Computed values

Task: estimate the r²SCAN result for orthorhombic GaNdO3.
Answer: vibrational free energy (50 K) 61 meV/atom, vibrational free energy (100 K) 59 meV/atom, vibrational free energy (200 K) 50 meV/atom, vibrational free energy (298 K) 33 meV/atom, vibrational free energy (600 K) -57 meV/atom and vibrational free energy (1000 K) -233 meV/atom

Q: What does r²SCAN with HSE06 band edges give for a C_As center in chalcopyrite Ga0.5Al0.5As (I-42d) (in the growth environment that most promotes this defect)?
A: The formation energy with Fermi level at valence band top (charge 0) is 2.18 eV and the formation energy with Fermi level at valence band top (charge -1) is 2.24 eV.